[DFT (r2SCAN)] ZnInGaO₄ (IGZO) (Cmcm), hole self-trapping: trapping energy = 0.54 eV, level above valence band = 1.59 eV, distortion energy = 1.05 eV
[DFT (r2SCAN)] Ni₂P₂Zn (C2/m): elastic constant (C44) = 42.0 GPa, elastic constant (C55) = 61.2 GPa, elastic constant (C66) = 76.3 GPa, elastic constant (C15) = 5.1 GPa, elastic constant (C25) = -10.5 GPa, elastic constant (C35) = 1.4 GPa